Formula & Symmetry & Case & Functional & Remark & Result \\
\hline
RhPO4 & Imma & holes & r2SCAN + SOC & The undoped crystal's own electrons and holes change the coefficient by 10 μV/K or more up to 10¹⁸ per cm³ at 900 K, and the second set's often at heavier doping and lower temperature too. Those values hang on the gap, and on giving electrons and holes the same relaxation time. r2SCAN usually makes a gap too narrow. HSE06 gives these bands a gap of 3.14 eV & S at carrier concentration 1e+18 cm⁻³ and T = 600 K 744 μV/K; S at carrier concentration 1e+19 cm⁻³ and T = 600 K 545 μV/K; S at carrier concentration 1e+20 cm⁻³ and T = 600 K 348 μV/K; S at carrier concentration 1e+21 cm⁻³ and T = 600 K 155 μV/K \\
AgAuSc₂ & P4/mmm & - & r²SCAN & - & calculated band-gap energy (incl. SOC) 0.00 eV \\